First-principles data

ordered AlI₀.₅Br₀.₅ (space group C2/m, #12) by r²SCAN+D3(BJ) -> volume of the unit cell (16 atoms) 575.5 Å³
Eu₃GaO (space group P2₁/m, #11) by r2SCAN meta-GGA -> volume of the unit cell (Z = 4) 486.8 Å³, volume per atom 24.34 Å³
Ag₅In₃ (space group P3̄m1, #164) by DFT (PBE) -> volume of the unit cell 169.1 Å³, number of atoms in the cell 8, volume per atom 21.14 Å³
Cr₃Ni (space group Cmmm, #65) by r2SCAN meta-GGA -> volume of the unit cell 98.56 Å³, number of formula units Z 2, volume per atom 12.32 Å³
AgCu₃I₄ (space group P4̄3m, #215) by DFT (PBEsol) -> volume of the unit cell (Z = 1) 223.5 Å³
GeSn4SiN8 (space group Pm) by DFT (PBEsol) -> volume of the unit cell (14 atoms) 206.4 Å³, volume per atom 14.75 Å³
Y4Pd2Cu (space group R-3m) by r2SCAN meta-GGA -> volume of the unit cell (hexagonal axes) 500.9 Å³, number of formula units Z 3, volume per atom 23.85 Å³
AlFe₅ (space group C2/m, #12) by r2SCAN meta-GGA -> volume of the unit cell (12 atoms) 143.2 Å³
Ge₃Se₇ (space group Cc, #9) by r²SCAN+rVV10 -> volume of the unit cell 1138 Å³, number of formula units Z 4
BiPtTb (space group P6₃mc, #186) by r2SCAN meta-GGA -> volume of the unit cell 144.8 Å³, number of formula units Z 2
1T-hafnium diselenide (space group P3̄m1, #164) by LDA+SOC -> volume of the unit cell 69.65 Å³, number of atoms in the cell 3, volume per atom 23.22 Å³
Ag₂Cl₆Pu (space group Pnnm, #58) by r²SCAN+U -> volume of the unit cell (18 atoms) 484.6 Å³